Calculated properties

[DFT-LDA] monoclinic ordered AlP0.625As0.375 in Pm (remark: doubtful: it includes the strain energy of another functional's geometry): E_rel (reference: Amm2 ordering, 38% unlike pairs) = -0.355 meV atom⁻¹